We ran DFT (r2SCAN) on Sr2GaSbO6 in R-3 and found that its cell volume (hexagonal axes) is 366.0 Å³ and its number of formula units Z is 3.

When AlPO4 in Cmcm is calculated with OFR2, the cell volume (Z = 4) is 231.5 Å³.